First-principles data

SCC-DFTB (tight binding) predicts that Ag [R-3m] has a cell volume (hexagonal axes) of 173.4 Å³, a number of atoms in the cell of 9 and a volume per atom of 19.26 Å³.

r2SCAN+rVV10 gives RaBaCuScO3Te [P4/nmm, No. 129] a conventional cell volume (16 atoms) of 311.5 Å³.

HSE06 gives La2O2Te (lanthanum oxytelluride) [P-3m1, No. 164] a cell volume V (5 atoms) of 112.1 Å³.

PET-MAD-S 1.6 (machine-learned potential) predicts that HfZrH4 [C2/m] (remark: doubtful: it relaxed to a cell whose proportions differ from the given one's by over 8%) has a volume of the conventional unit cell of 107.9 Å³ and a number of atoms in the cell of 12.

PET-OMAD-S (machine-learned potential) gives SrBi [Cmcm] a cell volume V (8 atoms) of 286.0 Å³.

r2SCAN+SOC predicts that TaPtGe [P2_1/m, No. 11] has a unit-cell volume (Z = 2) of 96.92 Å³.

PBE predicts that Y3Co [Pnma, No. 62] has a conventional cell volume of 415.4 Å³, a number of atoms in the cell of 16 and a volume per atom of 25.96 Å³.

r²SCAN predicts that LaCO [C2/m, No. 12] has a volume of the unit cell (Z = 4) of 207.0 Å³.

r²SCAN predicts that BaLaMgTaO6 [C2/m] has a unit cell volume of 524.4 Å³, a number of formula units Z of 4 and a volume per atom of 13.11 Å³.

PET-OMat-S (machine-learned potential) gives MgSn4S2Te3 [I4/mmm, No. 139] a volume of the conventional unit cell of 570.7 Å³, a number of atoms in the cell of 20 and a volume per atom of 28.54 Å³.

r2SCAN+rVV10 predicts that Rb2Cu2ZnSeS2 [Pnma, No. 62] has a volume of the unit cell of 891.8 Å³ and a number of formula units Z of 4.

r²SCAN gives Ru3IrSb9Te3 [R3] a unit cell volume (hexagonal axes) of 1219 Å³, a number of atoms in the cell of 48 and a volume per atom of 25.40 Å³.

PBEsol gives YAgSeS [P3m1, No. 156] a unit-cell volume (Z = 3) of 284.1 Å³.

HSE06 predicts that ZrCoSi [Pnma, No. 62] has a volume of the conventional unit cell of 173.7 Å³ and a number of atoms in the cell of 12.

SCAN predicts that SrPbTi2O6 [P4/mmm] has a conventional cell volume (10 atoms) of 120.5 Å³.

r²SCAN predicts that Y2ScCu3Al3 [Amm2, No. 38] has a volume of the conventional unit cell (Z = 2) of 328.0 Å³.

r²SCAN gives CuTiO3 (copper titanate) [P-1, No. 2] a unit cell volume (10 atoms) of 105.2 Å³.

r²SCAN gives Ca3Pd2Au [Cmmm] a unit cell volume (12 atoms) of 266.6 Å³.

PET-OMat-S (machine-learned potential) predicts that Cu3Ti [Fm-3m, No. 225] has a unit-cell volume of 207.4 Å³ and a number of atoms in the cell of 16.

HSE06 gives SrPbBr2F2 [P4mm, No. 99] a unit cell volume of 135.5 Å³ and a number of atoms in the cell of 6.

r2SCAN+D3(BJ) gives Hf2SnS5Se [P3m1, No. 156] a cell volume of 206.1 Å³ and a number of formula units Z of 1.

PBE predicts that Hg2SSe [P3m1, No. 156] has a unit-cell volume of 115.4 Å³ and a number of formula units Z of 1.

r²SCAN predicts that W3Ge4 [I4/mmm, No. 139] has a conventional cell volume (14 atoms) of 211.6 Å³ and a volume per atom of 15.11 Å³.

HSE06 predicts that CoB (cobalt monoboride) [Pnma, No. 62] has a unit cell volume of 59.33 Å³ and a number of formula units Z of 4.

PET-OMat-S+D3(BJ) (machine-learned potential) gives Mg2Al2S2Se3 [P-3m1, No. 164] a unit cell volume of 195.6 Å³ and a number of atoms in the cell of 9.

rVV10 gives TiSSe [P63mc] a unit-cell volume (Z = 2) of 128.1 Å³.

r2SCANh gives Be8GaSn7As16 [I-4, No. 82] a unit-cell volume of 1392 Å³ and a number of atoms in the cell of 64.

MACE-MPA-0 (machine-learned potential) predicts that Li2Nb2Se3Te [P3m1] has a cell volume V of 154.7 Å³ and a number of atoms in the cell of 8.

PBE gives rock-salt NbC [Fm-3m] a unit cell volume of 89.69 Å³ and a number of atoms in the cell of 8.

r²SCAN gives BaAuGe2 [Cmcm, No. 63] a volume of the unit cell (16 atoms) of 395.1 Å³ and a volume per atom of 24.69 Å³.

BEEF-vdW gives Zn4SeTe2S [Cm, No. 8] a volume of the unit cell of 418.2 Å³ and a number of formula units Z of 2.

MACE-MPA-0 (machine-learned potential) predicts that InAlBSb3 [P3m1, No. 156] has a unit cell volume (Z = 1) of 167.5 Å³.